Calculated properties

Crystal, Space group, Case, Method, Remark, Result
Cs2RbMg2Br7, #139, -, r²SCAN+rVV10 shifted to the HSE06 gap, -, refractive index n (λ → ∞) 1.76; ion-clamped dielectric constant 3.10; optical constant n at 589 nm 1.79; Δn (long-wavelength limit) 0.003; 589 nm birefringence 0.003; νd 35
MgBeSe2, #122, -, DFT (PBEsol), -, formation energy per atom -1.0 eV atom⁻¹
ZnBeGe2N4, #82, -, r2SCAN meta-GGA, -, stiffness coefficient c16 0.5 GPa
Ca9In3O2, #12, -, r2SCAN meta-GGA, -, In 5s PDOS per atom integrated over occupied states 1.6; barycentre of the filled part of the In 5s band referenced to the Fermi energy -5.13 eV; In 5p PDOS per atom integrated over occupied states 3.7; barycentre of the filled part of the In 5p band referenced to the Fermi energy -0.99 eV; O 2p PDOS per atom integrated over occupied states 5.4; barycentre of the filled part of the O 2p band referenced to the Fermi energy -4.95 eV
Ba3IrO6, Fm-3m, -, r2SCAN meta-GGA, -, formation energy per atom -2.2 eV atom⁻¹
MnPdS4, Imma, -, r²SCAN+SOC, -, magnetocrystalline anisotropy coefficient 0.080 MJ/m³; magnetic anisotropy energy (MAE) 0.058 meV per magnetic atom
Ca4Rh7Bi6, #229, -, r2SCAN meta-GGA, -, unscreened Drude plasma frequency ħω_p 2.60 eV; position of the lowest plasmon resonance 14.02 eV; −Re(ε)/Im(ε) at a wavelength of 633 nm 0.28; αs (opaque sample) 42 %; daylight transmission at 10 nm thickness 28 %; mean imaginary dielectric constant ε₂ due to interband transitions at wavelengths of 800 to 2500 nm 38
Zr6CBr12, #148, -, r²SCAN+rVV10, -, ab-plane effective electron mass 2.1 m₀; me* along c 3.3 m₀
AuOCl, #148, -, r2SCAN meta-GGA, -, shear modulus of elasticity 19.1 GPa; modulus of elasticity in tension 51.4 GPa; Poisson ratio (ν) 0.34; density 7.08 g/cm^3; K 53.7 GPa; universal anisotropy index A^U 2.0
Cu2HfO5, #4, -, r2SCAN meta-GGA, -, computed direct gap Eg^dir 0.91 eV
Pt3Au, #123, -, DFT-LDA, -, formation energy per atom 0.1 eV atom⁻¹
MgFeAlO4, #91, -, r²SCAN+U, -, computed VBM–CBM gap 3.2 eV
LiCaN, #131, "neutral interstitial H atom (H_i), 24-site supercell, all Δμ = 0 relative to the elemental phases", r²SCAN-L, doubtful: it includes the strain energy of another functional's geometry, defect formation enthalpy ΔHf 0.1 eV
C5H6N2OS, #14, -, r²SCAN+rVV10, -, B/G ratio 2.42; longitudinal wave velocity 4.08 km s⁻¹; transverse speed of sound 2.11 km s⁻¹; average sound velocity 2.36 km s⁻¹; Debye temperature (ΘD) 327 K; minimal lattice thermal conductivity (k_min) 1.0 W m⁻¹ K⁻¹
fergusonite YNbO4, #15, "Ni dopant on a Nb site (NiNb), 1 out of 4", r2SCAN meta-GGA, -, cell length a 6.864 Å; cell length b 10.89 Å; c 4.991 Å; mean distance between the dopant and its 4 nearest neighbours 1.823 Å; lattice volume change on a per-atom basis -2.655 %
C16H14N4O3S, #2, -, r²SCAN+rVV10 shifted to the HSE06 gap, -, computed absorption threshold measured from the band-gap energy 1.30 eV; direct absorption onset at α = 10 μm⁻¹ 3.83 eV; absorption coefficient at 589 nm from direct transitions 0.00 per μm; photovoltaic efficiency limit of a 0.5 μm film from direct optical transitions 5.6 %